{"formula": "A15 W", "xc": "r2SCAN", "modulus of rigidity (G) [GPa]": 145, "Young's modulus of elasticity [GPa]": 377, "expt.": "W (Im-3m): shear modulus 150 GPa (soft); W (bcc, Im-3m): Young's modulus 400 GPa"}
{"formula": "AlPd5I2", "sg": "I4/mmm", "xc": "r2SCAN+rVV10", "modulus of rigidity (G) [GPa]": 26.3, "Young's modulus of elasticity [GPa]": 64.9, "Poisson's coefficient ν": 0.23, "mass density [g/cm^3]": 8.33, "K [GPa]": 38.3, "universal anisotropy index A^U": 0.72, "expt.": "density 8.405 g/cm³ (single crystal, X-ray density, X-ray diffraction)"}